## hexagonal BaRh<sub>3</sub>Ga<sub>2</sub> [P6/mmm]
SevenNet-0 (machine-learned potential) results
unit cell volume (Z = 1): 114.0 Å³

## Ta2NbPt3 [Pmma]
r²SCAN results
unit cell volume (12 atoms): 193.9 Å³
volume per atom: 16.16 Å³

## Ce5Pa [I41/amd]
r²SCAN results
unit cell volume (24 atoms): 607.4 Å³

## tetragonal IrCoZn<sub>2</sub> [P4/mmm]
MACE-MPA-0 (machine-learned potential) results
remark: doubtful: it relaxed to a cell whose proportions differ from the given one's by over 8%
unit cell volume: 52.42 Å³
number of formula units Z: 1

## trigonal Ca<sub>2</sub>Al<sub>2</sub>S<sub>2</sub>Se<sub>3</sub> [P-3m1]
r2SCAN+D3(BJ) results
unit cell volume: 220.5 Å³
number of formula units Z: 1

## hexagonal NbC (niobium carbide) [P6<sub>3</sub>/mmc]
PW91 results
unit cell volume: 45.03 Å³
number of formula units Z: 2

## rhombohedral Ga<sub>3</sub>Al<sub>2</sub>P<sub>4</sub>As [R3m]
GGA-PBEsol results
unit cell volume (hexagonal axes): 622.2 Å³
number of formula units Z: 3
volume per atom: 20.74 Å³

## cubic Ne (neon) [Fm-3m]
LDA results
unit cell volume (4 atoms): 57.47 Å³
volume per atom: 14.37 Å³

## orthorhombic IrPt [Pmmn]
revTPSS results
unit cell volume (Z = 4): 116.0 Å³

## trigonal Zn<sub>11</sub>I<sub>2</sub>O<sub>18</sub> [P-3]
r²SCAN results
unit cell volume (31 atoms): 352.5 Å³

## SiP [P-3m1]
r2SCAN+rVV10 results
unit cell volume: 82.63 Å³
number of atoms in the cell: 4

## cubic Ca<sub>2</sub>ZrMnO<sub>6</sub> [Fm-3m]
HSE results
remark: not the ground state
unit cell volume: 473.4 Å³
number of formula units Z: 4

## orthorhombic Ba<sub>4</sub>YSbS<sub>8</sub> [Cmmm]
MACE-MPA-0 (machine-learned potential) results
unit cell volume (28 atoms): 839.7 Å³
volume per atom: 29.99 Å³

## Bi12HfO20 [P1]
r²SCAN results
unit cell volume: 550.4 Å³
number of atoms in the cell: 33

## orthorhombic Ba<sub>2</sub>Ga<sub>6</sub>O<sub>11</sub> [Pnnm]
PBE0 results
unit cell volume (76 atoms): 1034 Å³

## monoclinic MgZnSi<sub>2</sub>N<sub>4</sub> [Pc]
PET-MAD-S 1.6 (machine-learned potential) results
unit cell volume: 167.2 Å³
number of atoms in the cell: 16
volume per atom: 10.45 Å³

## hexagonal Ni<sub>3</sub>Sn
r²SCAN results
unit cell volume: 100.2 Å³
number of formula units Z: 2

## MgIn2Te4 [I4/m]
r²SCAN results
unit cell volume: 506.5 Å³
number of formula units Z: 2
volume per atom: 36.18 Å³

## C5H4N2O2 [P21/m]
r2SCAN+D3(BJ) results
unit cell volume: 247.3 Å³
number of atoms in the cell: 26

## monoclinic Cu<sub>2</sub>GeSe<sub>3</sub> (copper germanium selenide) [Cc]
HSE results
unit cell volume (24 atoms): 524.4 Å³

## trigonal HfZr<sub>2</sub>MoN<sub>4</sub> [P3m1]
LDA results
unit cell volume: 86.94 Å³
number of formula units Z: 1
volume per atom: 10.87 Å³

## cubic Cu<sub>3</sub>Sn [Pm-3m]
GGA-PBEsol results
unit cell volume (4 atoms): 55.47 Å³

## Ca4Fe6ReO16 [Fmm2]
PBE+U results
unit cell volume (108 atoms): 1891 Å³

## trigonal Pd<sub>3</sub>AuInSn [P3m1]
GGA-PBEsol results
unit cell volume (Z = 1): 100.4 Å³